Calculated properties

According to r2SCAN+rVV10 shifted to the HSE06 gap, Cs2MgZn2Se4 in C2/m has a direct optical absorption onset E_onset at 1 μm⁻¹ of 3.27 eV, a theoretical offset of the absorption onset above the band gap of 0.07 eV, a direct optical absorption onset E_onset at 10 μm⁻¹ of 4.17 eV, an absorption coefficient at 589 nm from direct transitions of 0.00 per μm and a limiting efficiency of a 0.5-micrometre-thick solar cell based on the direct absorption spectrum of 2.3 %. At the r2SCAN shifted to the HSE06 gap level, SrGaNbO5 in C2/c shows a direct optical absorption onset E_onset at 1 μm⁻¹ of 4.89 eV, a theoretical offset of the absorption onset above the band gap of 0.34 eV, a direct optical absorption onset E_onset at 10 μm⁻¹ of 5.25 eV, an absorption coefficient at 589 nm from direct transitions of 0.00 per μm and a limiting efficiency of a 0.5-micrometre-thick solar cell based on the direct absorption spectrum of 0.0 %. According to r2SCAN+U shifted to the HSE06 gap, BaCoF4 in Cc has a direct optical absorption onset E_onset at 1 μm⁻¹ of 6.05 eV, a theoretical offset of the absorption onset above the band gap of 0.92 eV, a direct optical absorption onset E_onset at 10 μm⁻¹ of 7.32 eV, an absorption coefficient at 589 nm from direct transitions of 0.00 per μm and a limiting efficiency of a 0.5-micrometre-thick solar cell based on the direct absorption spectrum of 0.0 %. At the r2SCAN shifted to the HSE06 gap level, BaCaMgF6 in P-31c shows a direct optical absorption onset E_onset at 1 μm⁻¹ of 9.09 eV, a theoretical offset of the absorption onset above the band gap of 0.23 eV, a direct optical absorption onset E_onset at 10 μm⁻¹ of 9.66 eV, an absorption coefficient at 589 nm from direct transitions of 0.00 per μm and a limiting efficiency of a 0.5-micrometre-thick solar cell based on the direct absorption spectrum of 0.0 %. According to r2SCAN+U shifted to the HSE06 gap, Ba2YCr2F11 in P3_2 has a direct optical absorption onset E_onset at 1 μm⁻¹ of 4.28 eV, a theoretical offset of the absorption onset above the band gap of 0.01 eV, a direct optical absorption onset E_onset at 10 μm⁻¹ of 9.07 eV, an absorption coefficient at 589 nm from direct transitions of 0.00 per μm and a limiting efficiency of a 0.5-micrometre-thick solar cell based on the direct absorption spectrum of 0.0 %. At the r2SCAN shifted to the HSE06 gap+SOC level, GePoO4 in I4_1/amd shows a direct optical absorption onset E_onset at 1 μm⁻¹ of 3.64 eV, a theoretical offset of the absorption onset above the band gap of 0.13 eV, a direct optical absorption onset E_onset at 10 μm⁻¹ of 3.73 eV, an absorption coefficient at 589 nm from direct transitions of 0.00 per μm and a limiting efficiency of a 0.5-micrometre-thick solar cell based on the direct absorption spectrum of 0.7 %. According to r2SCAN shifted to the HSE06 gap, VO2F in P3_1 has a direct optical absorption onset E_onset at 1 μm⁻¹ of 3.51 eV, a theoretical offset of the absorption onset above the band gap of 0.02 eV, a direct optical absorption onset E_onset at 10 μm⁻¹ of 3.78 eV, an absorption coefficient at 589 nm from direct transitions of 0.00 per μm and a limiting efficiency of a 0.5-micrometre-thick solar cell based on the direct absorption spectrum of 1.2 %. According to r2SCAN shifted to the HSE06 gap+SOC, K2PoCl8 in C2/m has a direct optical absorption onset E_onset at 1 μm⁻¹ of 3.54 eV, a theoretical offset of the absorption onset above the band gap of 0.03 eV, a direct optical absorption onset E_onset at 10 μm⁻¹ of 3.54 eV, an absorption coefficient at 589 nm from direct transitions of 0.00 per μm and a limiting efficiency of a 0.5-micrometre-thick solar cell based on the direct absorption spectrum of 1.1 %. At the r2SCAN shifted to the HSE06 gap level, Sr2TiO3F2 in P4/nmm shows a direct optical absorption onset E_onset at 1 μm⁻¹ of 4.71 eV, a theoretical offset of the absorption onset above the band gap of 0.75 eV, a direct optical absorption onset E_onset at 10 μm⁻¹ of 4.76 eV, an absorption coefficient at 589 nm from direct transitions of 0.00 per μm and a limiting efficiency of a 0.5-micrometre-thick solar cell based on the direct absorption spectrum of 0.0 %. According to r2SCAN shifted to the HSE06 gap, AcRhTeO6 in P312 has a direct optical absorption onset E_onset at 1 μm⁻¹ of 4.08 eV, a theoretical offset of the absorption onset above the band gap of 0.31 eV, a direct optical absorption onset E_onset at 10 μm⁻¹ of 4.26 eV, an absorption coefficient at 589 nm from direct transitions of 0.00 per μm and a limiting efficiency of a 0.5-micrometre-thick solar cell based on the direct absorption spectrum of 0.0 %. At the r2SCAN+rVV10 shifted to the HSE06 gap level, Cd(PF6)Cl in P1 shows a direct optical absorption onset E_onset at 1 μm⁻¹ of 5.25 eV, a theoretical offset of the absorption onset above the band gap of 0.23 eV, a direct optical absorption onset E_onset at 10 μm⁻¹ of 6.24 eV, an absorption coefficient at 589 nm from direct transitions of 0.00 per μm and a limiting efficiency of a 0.5-micrometre-thick solar cell based on the direct absorption spectrum of 0.0 %. According to r2SCAN shifted to the HSE06 gap, GdTiSbO6 in P312 has a direct optical absorption onset E_onset at 1 μm⁻¹ of 4.91 eV, a theoretical offset of the absorption onset above the band gap of 0.30 eV, a direct optical absorption onset E_onset at 10 μm⁻¹ of 5.21 eV, an absorption coefficient at 589 nm from direct transitions of 0.00 per μm and a limiting efficiency of a 0.5-micrometre-thick solar cell based on the direct absorption spectrum of 0.0 %. At the r2SCAN shifted to the HSE06 gap level, Rb3Ho2ErO6 in C2/m (remark: 4f levels left out) shows a direct optical absorption onset E_onset at 1 μm⁻¹ of 5.30 eV, a theoretical offset of the absorption onset above the band gap of 0.19 eV, a direct optical absorption onset E_onset at 10 μm⁻¹ of 5.60 eV, an absorption coefficient at 589 nm from direct transitions of 0.00 per μm and a limiting efficiency of a 0.5-micrometre-thick solar cell based on the direct absorption spectrum of 0.0 %. According to r2SCAN shifted to the HSE06 gap, LiPaF6 in R-3 has a direct optical absorption onset E_onset at 1 μm⁻¹ of 6.85 eV, a theoretical offset of the absorption onset above the band gap of 0.16 eV, a direct optical absorption onset E_onset at 10 μm⁻¹ of 7.55 eV, an absorption coefficient at 589 nm from direct transitions of 0.00 per μm and a limiting efficiency of a 0.5-micrometre-thick solar cell based on the direct absorption spectrum of 0.0 %. At the r2SCAN+U shifted to the HSE06 gap level, Ca2CoO4 in P2_1/c shows a direct optical absorption onset E_onset at 1 μm⁻¹ of 3.06 eV, a theoretical offset of the absorption onset above the band gap of 0.03 eV, a direct optical absorption onset E_onset at 10 μm⁻¹ of 3.18 eV, an absorption coefficient at 589 nm from direct transitions of 0.00 per μm and a limiting efficiency of a 0.5-micrometre-thick solar cell based on the direct absorption spectrum of 3.9 %. At the r2SCAN shifted to the HSE06 gap level, K2C2O4·H2O in C2/c shows a direct optical absorption onset E_onset at 1 μm⁻¹ of 5.48 eV, a theoretical offset of the absorption onset above the band gap of 0.14 eV, a direct optical absorption onset E_onset at 10 μm⁻¹ of 6.80 eV, an absorption coefficient at 589 nm from direct transitions of 0.00 per μm and a limiting efficiency of a 0.5-micrometre-thick solar cell based on the direct absorption spectrum of 0.0 %. At the r2SCAN+U shifted to the HSE06 gap level, Cs2CoP4O12 in P2_1/c shows a direct optical absorption onset E_onset at 1 μm⁻¹ of 6.27 eV, a theoretical offset of the absorption onset above the band gap of 1.21 eV, a direct optical absorption onset E_onset at 10 μm⁻¹ of 8.11 eV, an absorption coefficient at 589 nm from direct transitions of 0.00 per μm and a limiting efficiency of a 0.5-micrometre-thick solar cell based on the direct absorption spectrum of 0.0 %. According to r2SCAN+rVV10 shifted to the HSE06 gap, C17H16BrNO3S in P-1 has a direct optical absorption onset E_onset at 1 μm⁻¹ of 4.14 eV, a theoretical offset of the absorption onset above the band gap of 0.00 eV, a direct optical absorption onset E_onset at 10 μm⁻¹ of 4.45 eV, an absorption coefficient at 589 nm from direct transitions of 0.00 per μm and a limiting efficiency of a 0.5-micrometre-thick solar cell based on the direct absorption spectrum of 0.0 %. At the r2SCAN shifted to the HSE06 gap level, K2HfGe2O7 in C2/c shows a direct optical absorption onset E_onset at 1 μm⁻¹ of 6.17 eV, a theoretical offset of the absorption onset above the band gap of 0.31 eV, a direct optical absorption onset E_onset at 10 μm⁻¹ of 6.81 eV, an absorption coefficient at 589 nm from direct transitions of 0.00 per μm and a limiting efficiency of a 0.5-micrometre-thick solar cell based on the direct absorption spectrum of 0.0 %. According to r2SCAN shifted to the HSE06 gap, YNb2O5N in P1 has a direct optical absorption onset E_onset at 1 μm⁻¹ of 3.96 eV, a theoretical offset of the absorption onset above the band gap of 0.06 eV, a direct optical absorption onset E_onset at 10 μm⁻¹ of 4.15 eV, an absorption coefficient at 589 nm from direct transitions of 0.00 per μm and a limiting efficiency of a 0.5-micrometre-thick solar cell based on the direct absorption spectrum of 0.1 %. At the r2SCAN shifted to the HSE06 gap level, Rb2U3O8(TeO3)2 in P-1 shows a direct optical absorption onset E_onset at 1 μm⁻¹ of 4.15 eV, a theoretical offset of the absorption onset above the band gap of 0.25 eV, a direct optical absorption onset E_onset at 10 μm⁻¹ of 4.59 eV, an absorption coefficient at 589 nm from direct transitions of 0.00 per μm and a limiting efficiency of a 0.5-micrometre-thick solar cell based on the direct absorption spectrum of 0.0 %. At the r2SCAN+rVV10 shifted to the HSE06 gap level, Ba2SnS4 in Pna21 shows a direct optical absorption onset E_onset at 1 μm⁻¹ of 3.55 eV, a theoretical offset of the absorption onset above the band gap of 0.05 eV, a direct optical absorption onset E_onset at 10 μm⁻¹ of 3.75 eV, an absorption coefficient at 589 nm from direct transitions of 0.00 per μm and a limiting efficiency of a 0.5-micrometre-thick solar cell based on the direct absorption spectrum of 1.1 %. According to r2SCAN+rVV10 shifted to the HSE06 gap, C10H11NO2 in P-1 has a direct optical absorption onset E_onset at 1 μm⁻¹ of 3.46 eV, a theoretical offset of the absorption onset above the band gap of 0.00 eV, a direct optical absorption onset E_onset at 10 μm⁻¹ of 3.55 eV, an absorption coefficient at 589 nm from direct transitions of 0.00 per μm and a limiting efficiency of a 0.5-micrometre-thick solar cell based on the direct absorption spectrum of 1.4 %. At the r2SCAN+U shifted to the HSE06 gap level, AgCrF4 in Cmmm shows a direct optical absorption onset E_onset at 1 μm⁻¹ of 4.23 eV, a theoretical offset of the absorption onset above the band gap of 0.37 eV, a direct optical absorption onset E_onset at 10 μm⁻¹ of 4.71 eV, an absorption coefficient at 589 nm from direct transitions of 0.00 per μm and a limiting efficiency of a 0.5-micrometre-thick solar cell based on the direct absorption spectrum of 0.0 %. At the r2SCAN shifted to the HSE06 gap level, CaAl2Si2O7(OH)2·H2O in Cmcm shows a direct optical absorption onset E_onset at 1 μm⁻¹ of 7.54 eV, a theoretical offset of the absorption onset above the band gap of 0.35 eV, a direct optical absorption onset E_onset at 10 μm⁻¹ of 8.61 eV, an absorption coefficient at 589 nm from direct transitions of 0.00 per μm and a limiting efficiency of a 0.5-micrometre-thick solar cell based on the direct absorption spectrum of 0.0 %. According to r2SCAN shifted to the HSE06 gap, Gd2Mo3O12 in Pba2 has a direct optical absorption onset E_onset at 1 μm⁻¹ of 5.23 eV, a theoretical offset of the absorption onset above the band gap of 0.14 eV, a direct optical absorption onset E_onset at 10 μm⁻¹ of 5.56 eV, an absorption coefficient at 589 nm from direct transitions of 0.00 per μm and a limiting efficiency of a 0.5-micrometre-thick solar cell based on the direct absorption spectrum of 0.0 %. According to r2SCAN+rVV10 shifted to the HSE06 gap, Cs2KSb2Cl9 in P-3m1 has a direct optical absorption onset E_onset at 1 μm⁻¹ of 3.00 eV, a theoretical offset of the absorption onset above the band gap of 0.08 eV, a direct optical absorption onset E_onset at 10 μm⁻¹ of 3.23 eV, an absorption coefficient at 589 nm from direct transitions of 0.00 per μm and a limiting efficiency of a 0.5-micrometre-thick solar cell based on the direct absorption spectrum of 4.4 %. According to r2SCAN+rVV10 shifted to the HSE06 gap, TlCa2PuCl8 in P2/m has a direct optical absorption onset E_onset at 1 μm⁻¹ of 5.52 eV, a theoretical offset of the absorption onset above the band gap of 2.28 eV, a direct optical absorption onset E_onset at 10 μm⁻¹ of 5.89 eV, an absorption coefficient at 589 nm from direct transitions of 0.00 per μm and a limiting efficiency of a 0.5-micrometre-thick solar cell based on the direct absorption spectrum of 0.1 %. At the r2SCAN+rVV10 shifted to the HSE06 gap level, ordered Rb0.5Na0.5AlCl4 in R-3 shows a direct optical absorption onset E_onset at 1 μm⁻¹ of 7.12 eV, a theoretical offset of the absorption onset above the band gap of 0.19 eV, a direct optical absorption onset E_onset at 10 μm⁻¹ of 7.83 eV, an absorption coefficient at 589 nm from direct transitions of 0.00 per μm and a limiting efficiency of a 0.5-micrometre-thick solar cell based on the direct absorption spectrum of 0.0 %. According to r2SCAN+U shifted to the HSE06 gap, RbSrTiF6 in Imma has a direct optical absorption onset E_onset at 1 μm⁻¹ of 5.40 eV, a theoretical offset of the absorption onset above the band gap of 2.13 eV, a direct optical absorption onset E_onset at 10 μm⁻¹ of 7.91 eV, an absorption coefficient at 589 nm from direct transitions of 0.00 per μm and a limiting efficiency of a 0.5-micrometre-thick solar cell based on the direct absorption spectrum of 0.2 %. At the r2SCAN shifted to the HSE06 gap level, La2AcO4Br in P4/mmm shows a direct optical absorption onset E_onset at 1 μm⁻¹ of 4.16 eV, a theoretical offset of the absorption onset above the band gap of 0.40 eV, a direct optical absorption onset E_onset at 10 μm⁻¹ of 5.55 eV, an absorption coefficient at 589 nm from direct transitions of 0.00 per μm and a limiting efficiency of a 0.5-micrometre-thick solar cell based on the direct absorption spectrum of 0.0 %. According to r2SCAN+rVV10 shifted to the HSE06 gap, AcBr3 in P6_3/m has a direct optical absorption onset E_onset at 1 μm⁻¹ of 5.70 eV, a theoretical offset of the absorption onset above the band gap of 0.52 eV, a direct optical absorption onset E_onset at 10 μm⁻¹ of 6.14 eV, an absorption coefficient at 589 nm from direct transitions of 0.00 per μm and a limiting efficiency of a 0.5-micrometre-thick solar cell based on the direct absorption spectrum of 0.0 %.